ordered BiI$_{0.5}$Br$_{0.5}$ (#12) (temperature: 600, bands: hse06) was studied in Boltzmann transport at a constant relaxation time (r2SCAN's bands fitted to HSE06's, with spin-orbit coupling), where its Seebeck coefficient without doping at 600 K equals -16 μV/K.